ordered Sn₀.₅Ge₀.₅Pb₂ (space group #156)
functional: DFT (LDA)
density of states within about 0.4 eV of the Fermi energy: 0.252 states/eV per atom

Hf₂Sc₄CuAu (space group #47), superlattice, 1/1 stacking
functional: rSCAN
density of states within about 0.4 eV of the Fermi energy: 1.083 states/eV per atom

Ti3AuN2 (space group P63/mmc)
functional: DFT-HSE06
density of states within about 0.4 eV of the Fermi energy: 0.427 states/eV per atom

Co₂HfGe₂ (space group #139)
functional: DFT-r2SCAN
density of states within about 0.4 eV of the Fermi energy: 0.585 states/eV per atom

NbMnAu₂ (space group #123), neutral vacancy on the Au sublattice, supercell size: 32 atoms
functional: DFT-PBEsol
density of states within about 0.4 eV of the Fermi energy: 0.747 states/eV per atom
net spin magnetic moment per cell: 0.000 μ_B
largest local magnetic moment (spin contribution): 3.833 μ_B

Ba₄Ga₃Ge (space group #25), neutral vacancy on the Ge sublattice, supercell size: 32 atoms
functional: DFT-HSE06
density of states within about 0.4 eV of the Fermi energy: 0.735 states/eV per atom

ZrTi₂CuN (space group #123)
functional: DFT-PBEsol
density of states within about 0.4 eV of the Fermi energy: 0.765 states/eV per atom
largest normal-mode wavenumber at the simulation cell's Brillouin-zone center: 693.0 1/cm

hexagonal Sb2Te (space group P-3m1), Ag substituting for Sb (site 3 of 3), 4.17% Ag
functional: r2SCAN+rVV10+SOC
density of states within about 0.4 eV of the Fermi energy: 0.251 states/eV per atom

Nb₂FeGa₃ (space group #194), Ru substituting for Fe, 1 out of 6
functional: DFT-PBEsol
density of states within about 0.4 eV of the Fermi energy: 0.648 states/eV per atom
spin polarization ratio near the Fermi energy: -9.21 %
net spin magnetic moment per cell: 6.418 μ_B
largest local magnetic moment (spin contribution): 1.209 μ_B

V5Ga2C3 (space group R-3m), neutral V-on-Ga antisite, 40-atom cell
functional: DFT (LDA)
density of states within about 0.4 eV of the Fermi energy: 0.600 states/eV per atom